{"compound": "AsGa2P", "space_group": "P3m1", "method": "r²SCAN+SOC", "unit-cell volume (12 atoms) [Å³]": 257.6}
{"compound": "Ba2GdCu4O8", "space_group": "Cmmm", "method": "r2SCAN", "unit-cell volume [Å³]": 405.9, "number of atoms in the cell": 30}
{"compound": "AlGaN2", "space_group": "Cm", "method": "PET-MAD-S 1.6 (machine-learned potential)", "unit-cell volume [Å³]": 174.4, "number of atoms in the cell": 16, "volume per atom [Å³]": 10.90}
{"compound": "Ba2Cu2HfS5", "space_group": "C2/m", "method": "MACE-MPA-0 (machine-learned potential)", "unit-cell volume [Å³]": 455.1, "number of atoms in the cell": 20}
{"compound": "SeZn", "method": "PBE", "unit-cell volume [Å³]": 187.8, "number of atoms in the cell": 8, "volume per atom [Å³]": 23.48}
{"compound": "Au2N2NbTaTi2", "space_group": "P2_1/m", "method": "r2SCAN", "unit-cell volume (16 atoms) [Å³]": 224.2}
{"compound": "AuHfLu2", "space_group": "P4/mmm", "method": "WC", "unit-cell volume [Å³]": 89.70, "number of atoms in the cell": 4}
{"compound": "C6H6AgLiN4", "space_group": "P2_1/c", "method": "r²SCAN+rVV10", "unit-cell volume (72 atoms) [Å³]": 885.6}
{"compound": "B13C2Li", "space_group": "Imma", "method": "r2SCAN", "unit-cell volume (Z = 4) [Å³]": 491.5}
{"compound": "CuNb", "space_group": "P4/mmm", "method": "mBEEF", "unit-cell volume [Å³]": 28.98, "number of formula units Z": 1}
{"compound": "Br6Hg2TlU", "space_group": "Fm-3m", "method": "r²SCAN+U", "unit-cell volume [Å³]": 1681, "number of atoms in the cell": 40, "volume per atom [Å³]": 42.03}
{"compound": "O3PbZn2", "space_group": "Immm", "method": "SevenNet-l3i5 (machine-learned potential)", "unit-cell volume (Z = 2) [Å³]": 158.3, "volume per atom [Å³]": 13.19}
{"compound": "Cs4IrO4", "space_group": "I4/m", "method": "r²SCAN+rVV10", "unit-cell volume [Å³]": 428.6, "number of formula units Z": 2}
{"compound": "FeMnNi2", "space_group": "Pmmm", "method": "MEAM (force field)", "unit-cell volume [Å³]": 46.40, "number of atoms in the cell": 4}
{"compound": "KO2Sm", "space_group": "I4_1/amd", "method": "r²SCAN+rVV10", "unit-cell volume (Z = 4) [Å³]": 261.0, "volume per atom [Å³]": 16.31}
{"compound": "CuInO2", "space_group": "P6_3/mmc", "method": "MACE-MPA-0 (machine-learned potential)", "unit-cell volume (8 atoms) [Å³]": 115.2}
{"compound": "Ga6NP5", "space_group": "Cm", "method": "PBEsol", "unit-cell volume [Å³]": 443.7, "number of atoms in the cell": 24}
{"compound": "Br7CsMo2", "space_group": "I4_1/amd", "method": "r²SCAN+U+rVV10", "unit-cell volume (40 atoms) [Å³]": 1220}
{"compound": "RuSc3Zn2", "space_group": "Cmmm", "method": "r2SCAN", "unit-cell volume (12 atoms) [Å³]": 212.8, "volume per atom [Å³]": 17.73}
{"compound": "AgK4Li3Se4", "space_group": "I-42m", "method": "PBEsol", "unit-cell volume [Å³]": 581.2, "number of atoms in the cell": 24, "volume per atom [Å³]": 24.22}
{"compound": "zinc-blende MgSe", "space_group": "F-43m", "method": "PBEsol", "unit-cell volume (Z = 4) [Å³]": 209.1, "volume per atom [Å³]": 26.14}
{"compound": "BiO12P3Pb3", "space_group": "Cc", "method": "PBEsol", "unit-cell volume [Å³]": 1123, "number of formula units Z": 4}
{"compound": "perovskite MgGeO3", "space_group": "Pnma", "method": "r2SCAN", "unit-cell volume [Å³]": 183.2, "number of atoms in the cell": 20}
{"compound": "HfMoSn3Se10", "space_group": "Cm", "method": "rVV10", "unit-cell volume (30 atoms) [Å³]": 774.1}
{"compound": "tetragonal ClLaO", "method": "PBE", "unit-cell volume (Z = 2) [Å³]": 119.1}
{"compound": "Bi11GdO30S6", "space_group": "P1", "method": "r2SCAN", "unit-cell volume (48 atoms) [Å³]": 680.6}
{"compound": "Al2Ta3Zr", "space_group": "Fmm2", "method": "PET-OMat-S (machine-learned potential)", "unit-cell volume [Å³]": 436.7, "number of formula units Z": 4}
{"compound": "BeN2Zr", "space_group": "I-42d", "method": "r2SCAN", "unit-cell volume (Z = 4) [Å³]": 182.1}
{"compound": "Co4NiPd", "space_group": "P-6m2", "method": "MS-B86bl", "unit-cell volume [Å³]": 68.87, "number of atoms in the cell": 6}
{"compound": "HfO2", "space_group": "P42/nmc", "method": "PBEsol", "unit-cell volume (Z = 2) [Å³]": 65.37}
{"compound": "Si4As7N", "space_group": "R3", "method": "r²SCAN+rVV10", "unit-cell volume (hexagonal axes, Z = 3) [Å³]": 605.2, "volume per atom [Å³]": 16.81}
{"compound": "Ag5Al2Cd", "space_group": "Pmm2", "method": "PET-OMAD-S (machine-learned potential)", "unit-cell volume (8 atoms) [Å³]": 132.6}